When MgBeO2 (Pna21) is calculated with DFT (r2SCAN), the C11 is 250 GPa, the C12 is 133 GPa, the C13 is 103 GPa, the C22 is 270 GPa, the C23 is 127 GPa and the C33 is 258 GPa.
When Y₄CO₃ (P2/c) is calculated with DFT (r2SCAN), the C46 is 14.0 GPa.
When CrSn₂O₅ (P1̄) is calculated with r2SCAN+U, the C44 is 64.6 GPa, the C55 is 62.6 GPa, the C66 is 61.8 GPa, the C14 is 21.3 GPa, the C15 is 25.9 GPa and the C16 is -11.8 GPa.
We ran DFT (r2SCAN) on LaAu (Cmcm) and found that its C44 is 28.9 GPa, its C55 is 27.8 GPa and its C66 is 6.0 GPa.
We ran DFT (r2SCAN) on WRh5Pt2 (I4/mmm) and found that its C11 is 443 GPa, its C12 is 220 GPa, its C13 is 202 GPa, its C33 is 425 GPa, its C44 is 155 GPa and its C66 is 202 GPa.
We ran DFT (r2SCAN) on Ag3VO4 (C2/c) and found that its C46 is 7.5 GPa.
When ZrCr2CP (Cmcm) is calculated with DFT (r2SCAN), the C44 is 107 GPa, the C55 is 132 GPa and the C66 is 84.1 GPa.
When LiMg(NH3)2(BH4)3 (P63/m) is calculated with DFT (r2SCAN), the C11 is 33.4 GPa, the C12 is 13.4 GPa, the C13 is 8.6 GPa, the C33 is 31.7 GPa and the C44 is 7.2 GPa.
We ran DFT (r2SCAN) on Y6MgSi2S14 (P3) and found that its C11 is 127 GPa, its C12 is 40.9 GPa, its C13 is 57.6 GPa, its C33 is 89.3 GPa, its C44 is 45.3 GPa and its C14 is 1.9 GPa.
We ran r2SCAN+rVV10 on Cs(C₂HO₄)(C₂H₂O₄)·2H₂O (P1̄) and found that its C11 is 27.3 GPa, its C12 is 16.0 GPa, its C13 is 16.3 GPa, its C22 is 50.9 GPa, its C23 is 22.9 GPa and its C33 is 49.1 GPa.
We ran r2SCAN+rVV10 on Sr₆Sb₃P (P2₁/c) and found that its C44 is 15.4 GPa, its C55 is 9.0 GPa, its C66 is 18.2 GPa, its C15 is -0.7 GPa, its C25 is -3.1 GPa and its C35 is 2.1 GPa.
We ran DFT (r2SCAN) on PrRhSi₂ (Cmcm) and found that its C44 is 56.8 GPa, its C55 is 38.4 GPa and its C66 is 58.0 GPa.
We ran DFT (r2SCAN) on Zr₆GeSb₂ (P6̄2m) and found that its C11 is 210 GPa, its C12 is 92.9 GPa, its C13 is 76.9 GPa, its C33 is 187 GPa and its C44 is 69.3 GPa.
We ran DFT (r2SCAN) on ErSi₂ (P6/mmm) (remark: elastically unstable) and found that its C11 is 109 GPa, its C12 is 137 GPa, its C13 is 57.2 GPa, its C33 is 142 GPa and its C44 is 53.3 GPa.
We ran DFT (r2SCAN) on ScGa₃N₄ (Cm) and found that its C46 is -4.4 GPa.
We ran r2SCAN+rVV10 on C₁₂H₁₂CuN₂O₆S (C2/c) and found that its C46 is -1.4 GPa.